## Zn2AsI (space group Pna21), temperature: 300
Boltzmann equation in r2SCAN+rVV10 results
mean κ_lat at T = 300 K obtained by solving the phonon Boltzmann equation with r2SCAN force constants: 0.85 W m⁻¹ K⁻¹
smallest eigenvalue of the κL tensor at 300 K (r2SCAN-BTE): 0.82 W m⁻¹ K⁻¹
κL,max/κL,min at 300 K (r2SCAN, BTE): 1.05
mean relative phonon linewidth at 300 K (dispersion-corrected r2SCAN): 4.9 %
coherence fraction κC/(κP + κC) at 300 K in vdW-corrected r2SCAN: 31 %

## defect chalcopyrite cadmium gallium telluride (space group I-4, No. 82), temperature: 300
Boltzmann equation in r2SCAN results
mean κ_lat at T = 300 K obtained by solving the phonon Boltzmann equation with r2SCAN force constants: 3.56 W m⁻¹ K⁻¹
lattice thermal conductivity along the least conductive direction at 300 K (r2SCAN): 3.36 W m⁻¹ K⁻¹
κL,max/κL,min at 300 K (r2SCAN, BTE): 1.18
mean relative phonon linewidth at 300 K (BTE, r2SCAN): 1.00 %
fraction of the phonon thermal conductivity carried by interband tunneling at 300 K (r2SCAN BTE): 1.10 %

## β-silicon nitride (space group P6₃/m, No. 176), temperature: 300
Boltzmann equation in r2SCAN results
mean κ_lat at T = 300 K obtained by solving the phonon Boltzmann equation with r2SCAN force constants: 194.49 W m⁻¹ K⁻¹
lattice thermal conductivity along the least conductive direction at 300 K (r2SCAN): 132.48 W m⁻¹ K⁻¹
ratio of the largest to the smallest principal lattice thermal conductivity at 300 K calculated with r2SCAN: 2.4
mean relative phonon linewidth at 300 K (r2SCAN): 0.2 %
fraction of the phonon thermal conductivity carried by interband tunneling at 300 K (r2SCAN BTE): 0.09 %
expt.: thermal conductivity = 30 W/(m K) (ceramic, hot-pressed with sintering aids)